DFT results

La<sub>2</sub>Au<sub>4</sub>GaGe<sub>3</sub> in P-4m2 / r²SCAN / interband ε2 (3 eV): 13 / interband ε2 (5 eV): 7.3
Hf<sub>2</sub>TaFe in P4/mmm / r²SCAN / computed band gap: 0.00 eV
Al(111) (Fm-3m)/PrB<sub>6</sub>(111) (Pm-3m) / r²SCAN+rVV10 / work of separation: 1.39 J/m² / shortest distance across: 2.25 Å / contact potential: 0.0661 eV
MgCr<sub>2</sub>Ir<sub>3</sub> in P4/mmm / r²SCAN / Curie Weiss temperature: -860 K
VPd<sub>3</sub> deposited on Si(100) / r²SCAN with HSE06 band edges (remark: this method failed its lab check) / electron barrier: 0.67 eV / hole barrier: 0.44 eV
Sc<sub>2</sub>TaPd<sub>9</sub> in P4/mmm / r²SCAN / volume: 15.5 Å³ per atom
K<sub>5</sub>Pb<sub>2</sub>F<sub>13</sub> in C2/m / r²SCAN / distance to the next valence band: 0.00 eV
In<sub>3</sub>S<sub>4</sub> in Fd-3m / isotropic Eliashberg theory in r²SCAN / superconducting temperature by isotropic Eliashberg theory in r2SCAN, with any correction for spin-orbit coupling: 12.4 K
CoCl<sub>2</sub>·H<sub>2</sub>O in Pna2<sub>1</sub> / HSE / sizes of the largest moments within atomic spheres (Co): 2.57 μB
In<sub>2</sub>SSe<sub>2</sub> in Immm / GGA-PBEsol / volume: 24.5 Å³ per atom
Pd<sub>4</sub>AuIn in C2/m / r²SCAN-L / density of states within about 0.2 eV of the Fermi level: 0.431 states/eV per atom
Mg<sub>2</sub>BrCl<sub>3</sub> in R-3m, hydrogen interstitial defect / r²SCAN+rVV10 with HSE06 band edges / unpaired electrons (charge +1): 0.00 / unpaired electrons (charge 0): 1 / unpaired electrons (charge -1): 0.00
MgCdTe<sub>2</sub> in R3m, magnesium vacancy, defect formation energy minimized over growth conditions / r²SCAN+rVV10 with HSE06 band edges / formation energy with Fermi level at valence band top (charge +2): 1.60 eV / formation energy with Fermi level at valence band top (charge 0): 2.36 eV / formation energy with Fermi level at valence band top (charge -1): 2.55 eV / formation energy with Fermi level at valence band top (charge -2): 3.60 eV
C<sub>14</sub>H<sub>16</sub>N<sub>2</sub>O<sub>3</sub> in P-1 / HSE / computed band gap: 3.38 eV
CaSbO<sub>2</sub>Cl in P2<sub>1</sub>/m, under biaxial strain of +2% in the (001) plane / G0W0+BSE / binding energy of the lowest direct exciton: 0.838 eV / energy of the lowest bright exciton: 5.236 eV / refractive index at 589 nm with excitons: 2.011
TiNbTe<sub>4</sub> in P2/m / r²SCAN+rVV10 / resistivity times mean free path along worst axis: 158 ×10⁻¹⁶ Ω m²